Computed values

PET-MAD-S 1.6 (machine-learned potential) gives ScInN2 in R-3m a unit cell volume (hexagonal axes) of 285.5 Å³, a number of formula units Z of 6 and a volume per atom of 11.90 Å³. HSE06+D3 gives AlAgGeTe4 in I-4 a unit cell volume (14 atoms) of 411.0 Å³. PET-OMATPES (a learned potential that was trained on r²SCAN), at its own relaxed structure and not DFT's gives tetragonal strontium carbide in I4/mmm a cell volume of 114.1 Å³, a number of formula units Z of 2 and a volume per atom of 19.01 Å³. PBEsol gives TaPb2ScO6 in I4/m a volume of the unit cell (Z = 2) of 263.8 Å³. revTPSS gives In5RhCe in P4/mmm a volume of the conventional unit cell (Z = 1) of 158.8 Å³. r2SCAN predicts that ordered K0.25Rb0.75Cl2F in I4/mmm has a volume of the conventional unit cell of 838.7 Å³ and a number of atoms in the cell of 32. PBE gives CdTiO2S in P4/mmm a unit cell volume of 75.00 Å³, a number of formula units Z of 1 and a volume per atom of 15.00 Å³. r2SCAN gives InY14La in Amm2 a conventional cell volume of 1050 Å³ and a number of formula units Z of 2.